{"compound": "Co5Cu4", "space_group": "I4/mmm", "method": "PET-OMat-S (machine-learned potential)", "cell volume V [Å³]": 203.4, "number of formula units Z": 2, "volume per atom [Å³]": 11.30}